First-principles data

Au4Ba2SiGeS4Se4 (space group P2); MACE-MPA-0 (machine-learned potential); cell volume: 444.1 Å³; number of formula units Z: 1
Mn4O3F9 (space group C2); PBE+U; cell volume: 392.3 Å³; number of atoms in the cell: 32